First-principles data

InSbSeTe2, 2D form, 2L, θ = 180°, Te atop In by PBE+D3(BJ) -> interlayer binding energy E_b of the two sheets 0.412 J m⁻²
InTe (indium monotelluride), 2D form, bilayer, 180° twist, Te above a hollow site by PET-OMat-S+D3(BJ) (machine-learned potential) -> interlayer binding energy E_b of the two sheets 0.314 J m⁻²